Computed values

compound  space group  system  functional  result
SiN2  No. 205  +2.4% strain along [001], no Poisson relaxation  HSE06  ⟨dNN⟩ 1.603 Å; shortest N nearest-neighbour distance 1.461 Å; maximum first-shell N–neighbour separation r_max 1.461 Å
W3Zr5  No. 123  in the unit cell of Ta5W3  r²SCAN  ⟨dNN⟩ 2.762 Å; average distance from the Zr site to the atoms in its nearest-neighbour shell 2.992 Å